DFT results

r2SCAN predicts that a random alloy of Cr0.25Ni0.75Si (P213) has a mean sizes of spin moments in atomic spheres (Cr) of 0.65 μB.
r2SCAN gives a chemically disordered alloy of Ta₂.₂₅Ru₀.₇₅N₅ (Cmcm) a mean sizes of spin moments in atomic spheres (Ru) of 0.42 μB.
r2SCAN gives a chemically disordered alloy of Cr₂Ga₀.₇₅Ge₀.₂₅C (P6₃/mmc) a mean sizes of spin moments in atomic spheres (Cr) of 1.83 μB, a mean sizes of spin moments in atomic spheres (Ga) of 0.09 μB and a mean sizes of spin moments in atomic spheres (Ge) of 0.12 μB.
r2SCAN predicts that a random alloy of LaCu0.5Ga0.5O3 (R-3c) (remark: The cell didn't keep the structure that is given, since the atoms of one kind of site moved 0.19 Å together, so its values are those of a distorted form) has a mean sizes of spin moments in atomic spheres (Cu) of 0.85 μB and a mean sizes of spin moments in atomic spheres (O) of 0.06 μB.
r²SCAN+U gives a chemically disordered alloy of GdV₀.₂₅Cr₀.₇₅O₃ (Pnma) a mean sizes of spin moments in atomic spheres (Gd) of 6.85 μB, a mean sizes of spin moments in atomic spheres (Cr) of 2.37 μB and a mean sizes of spin moments in atomic spheres (V) of 1.46 μB.
r2SCAN predicts that a random alloy of Cu2Hg0.25Mn0.75GeS4 (Pmn21) has a mean sizes of spin moments in atomic spheres (Mn) of 4.16 μB.
r2SCAN gives a chemically disordered alloy of GdGa₀.₁₂₅Sc₀.₈₇₅O₃ (Pnma) a mean sizes of spin moments in atomic spheres (Gd) of 6.85 μB.